[r2SCAN+rVV10] Au(SeO3)Cl in P-1: cell volume (24 atoms) = 420.7 Å³, volume per atom = 17.53 Å³
[DFT-r2SCAN] Na7Sr8Mn8FeH48 in P1: cell volume = 802.8 Å³, number of atoms in the cell = 72, volume per atom = 11.15 Å³
[DFT-HSE06] TaBiO5 in P4/n: cell volume = 195.7 Å³, number of atoms in the cell = 14
[DFT-r2SCAN] YCoNiGe2 in I-4m2: cell volume (10 atoms) = 159.2 Å³
[r2SCAN+rVV10] LaSnO in P4/nmm: cell volume = 138.6 Å³, number of atoms in the cell = 6
[bond-order (force field)] zinc-blende CdSe in F-43m: cell volume = 220.8 Å³, number of formula units Z = 4
[DFT-PBEsol] HfW3O8 in P1: cell volume (12 atoms) = 125.2 Å³
[r2SCAN+rVV10] Mg2RhAgSb2 in P-42m: cell volume = 246.7 Å³, number of formula units Z = 2, volume per atom = 20.56 Å³
[DFT-PBE] perovskite RbMnF3 in Pm-3m (remark: not the ground state): cell volume = 79.49 Å³, number of formula units Z = 1
[DFT-PBEsol] CrB-type NiB: cell volume (Z = 4) = 62.72 Å³
[DFT-r2SCAN] HoPtSb in F-43m: cell volume (Z = 4) = 280.7 Å³
[HSE12s] MgNi2 in Pnma: cell volume = 147.6 Å³, number of atoms in the cell = 12
[r2SCAN+D3(BJ)] GeO in Pmma: cell volume (4 atoms) = 68.73 Å³
[r2SCAN+U] KCeIn2Br6 in R3: cell volume (hexagonal axes, Z = 3) = 1192 Å³
[PET-MAD-S 1.6 (machine-learned potential)] Sn3ZnSe4 in R-3m: cell volume (hexagonal axes) = 599.5 Å³, number of atoms in the cell = 24
[DFT-r2SCAN] ordered SrZr0.5Ti0.5O3 in Fm-3m: cell volume = 523.2 Å³, number of atoms in the cell = 40, volume per atom = 13.08 Å³
[r2SCAN+rVV10] CrSeBr in P-3m1: cell volume (Z = 2) = 137.9 Å³
[r2SCAN+rVV10] AlGeSe in P2/m: cell volume (12 atoms) = 295.7 Å³, volume per atom = 24.64 Å³
[MACE-MPA-0 (machine-learned potential)] GeSi5N8 in Pm: cell volume = 152.7 Å³, number of formula units Z = 1, volume per atom = 10.90 Å³
[DFT-r2SCAN] antiperovskite MgNi3C: cell volume (Z = 1) = 54.15 Å³
[r2SCAN+D3(BJ)-ATM] alpha-CF4 in C2/c: cell volume = 254.1 Å³, number of atoms in the cell = 20
[HISS] Ti4Cr4C3N in I4mm: cell volume (Z = 2) = 248.7 Å³
[DFT (LDA)] SiC in Pmm2: cell volume = 104.0 Å³, number of atoms in the cell = 8
[PET-OMAD-S (machine-learned potential)] WTeMoO9 in P3m1: cell volume = 167.5 Å³, number of formula units Z = 1
[DFT-r2SCAN] Cs2Ag3ZrF12 in C2: cell volume = 704.2 Å³, number of atoms in the cell = 36, volume per atom = 19.56 Å³
[r2SCAN+rVV10] PoI2Br6 in C2/c: cell volume = 1374 Å³, number of formula units Z = 4, volume per atom = 38.17 Å³
[DFT-r2SCAN] Hg3Te2 in P2_1: cell volume = 700.4 Å³, number of formula units Z = 4, volume per atom = 35.02 Å³
[DFT-PBE] alpha-quartz SiO2: cell volume (9 atoms) = 120.4 Å³
[PET-MAD-S 1.6 (machine-learned potential)] ordered Al0.5Ga0.5Sb in P3m1: cell volume = 116.9 Å³, number of atoms in the cell = 4
[MACE-MPA-0 (machine-learned potential)] SrSb3 in C2/m: cell volume (16 atoms) = 556.1 Å³
[DFT-r2SCAN] YAl4C4 in P-3m1: cell volume = 111.9 Å³, number of atoms in the cell = 9
[DFT-r2SCAN] V3W3Cr2 in Immm: cell volume = 221.4 Å³, number of formula units Z = 2